DFT results

gadolinium molybdate [C2/c, no. 15] by r2SCAN → shear modulus 29.4 GPa, Young's modulus of elasticity 78.2 GPa, Poisson's coefficient ν 0.33, ρ_calc 5.64 g/cm³, incompressibility K 74.8 GPa, universal anisotropy index A^U 0.88 [observed: Gd2Mo3O12 (phase not stated): density = 4.58 g/cm³ (single crystal)]
barium hexafluoronickelate(IV) [R3̄m, no. 166] by r²SCAN+U → bulk modulus B_0 52 GPa
K₂LiAgTe₂ [Ibam, no. 72] by r²SCAN+rVV10 shifted to the HSE06 gap → calculated E_onset − E_g 0.10 eV, direct absorption onset at α = 10 μm⁻¹ 3.33 eV, direct optical absorption coefficient α at λ = 589 nm 0.00 per μm, ideal solar cell efficiency for a 0.5 μm thick absorber with direct absorption only 12.0 %
La₃Ir₂Cu₂Ge₄ [Immm, no. 71] by r2SCAN → atomic volume 20.3 Å³/atom
Na2LiAc3Sb3H3 [R32] by r2SCAN → longitudinal acoustic velocity (polycrystalline average) 3.748 km/s, v_t (polycrystal) 2.185 km/s, θ_D from the mean sound velocity 254.2 K
Y₃ScSe₆ [R3̄, no. 148] by r²SCAN+rVV10 → formation energy from the elements -2.10 eV/atom
Y3Au3Zn8 [C2/m] by r2SCAN → density of states at the Fermi level with spin-orbit coupling 0.45 per eV per atom
Al2BiSb [I-42d], at 600 K by r²SCAN+rVV10 → size of cubic forces relative to harmonic forces in per cent for classical thermal motion 25, four-phonon percentage of the total scattering rate of heat-carrying phonons 24, percentage contribution of tunneling to thermal conductivity 1
filled skutterudite SrCo₄Sb₁₂ by r2SCAN → mean atoms-in-molecules (AIM) charge on Sr 1.38 e, mean atoms-in-molecules (AIM) charge on Co -0.20 e, mean atoms-in-molecules (AIM) charge on Sb -0.05 e
PbCuO₂Cl [Cmcm, no. 63] by r²SCAN+rVV10 → atomic volume 17.4 Å³/atom
CdMg₂S₂Se [R3m, no. 160] by r2SCAN → lowest Γ-point phonon frequency excluding acoustic modes (imaginary reported as negative) 46.43 cm⁻¹
trigonal lanthanum oxide (011̄1) covered by orthorhombic Cu₂SnTe₃(121) by r²SCAN+rVV10 → minimum atom–atom distance between film and substrate 2.00 angstrom, interface dipole potential step ΔV 0.93 eV